formula; space group; system; method; remark; result
Sr2GeO4; Fddd; germanium vacancy defect; r²SCAN with HSE06 band edges; further charges may be stable; number of unpaired spins in charge state -4 0.00
Ba2GaNbO6; Fm-3m; La on Ba's site; r²SCAN with HSE06 band edges; further charges may be stable; "number of unpaired spins in charge state +1 0.00; number of unpaired spins in charge state 0 1"
Al2Ge2O7; C2/c; chlorine at the oxygen position, at (0, 0.67, 0.25) on a 4e lattice site; r²SCAN with HSE06 band edges; -; "number of unpaired spins in charge state +1 0.00; number of unpaired spins in charge state 0 1; number of unpaired spins in charge state -1 0.00"
Na2LuMoO4(PO4); Ibca; magnesium at the lutetium position; r²SCAN with HSE06 band edges; further charges may be stable; "number of unpaired spins in charge state 0 1; number of unpaired spins in charge state -1 0.00"
Cu3PS4; Pmn21; Cd on Cu's site, site 2a at 0 0.15 0; r²SCAN with HSE06 band edges; -; "number of unpaired spins in charge state +1 0.00; number of unpaired spins in charge state 0 1"
CaAs2O6; P-31m; native oxygen interstitial; r²SCAN with HSE06 band edges; further charges may be stable; "number of unpaired spins in charge state +3 1; number of unpaired spins in charge state +1 1; number of unpaired spins in charge state 0 0.00; number of unpaired spins in charge state -2 0.00"
K6Si2O7; P21/c; K vacancy, site 4e at 0.47 0.15 0.09; r²SCAN with HSE06 band edges; further charges may be stable; "number of unpaired spins in charge state 0 1; number of unpaired spins in charge state -1 0.00"
YSeF; P21/m; Zr on Y's site, site 2e at 0.54 0.25 0.37; r²SCAN with HSE06 band edges; -; "number of unpaired spins in charge state +1 0.00; number of unpaired spins in charge state 0 1; number of unpaired spins in charge state -1 2"
BaTi2F10; C2/c; niobium at the titanium position; r²SCAN with HSE06 band edges; further charges may be stable; "number of unpaired spins in charge state +1 0.00; number of unpaired spins in charge state 0 1"
MgBe2S3; Cc; nickel at the magnesium position; r²SCAN with HSE06 band edges; -; "number of unpaired spins in charge state +1 3; number of unpaired spins in charge state 0 2; number of unpaired spins in charge state -1 1"
Lu3Ga5O12; Ia-3d; native oxygen interstitial; r²SCAN with HSE06 band edges; -; "number of unpaired spins in charge state +2 0.00; number of unpaired spins in charge state +1 1; number of unpaired spins in charge state 0 0.00; number of unpaired spins in charge state -2 0.00"
BiPO4; P21/m; Zr on Bi's site; r²SCAN with HSE06 band edges; -; "number of unpaired spins in charge state +1 0.00; number of unpaired spins in charge state 0 1; number of unpaired spins in charge state -1 0.00"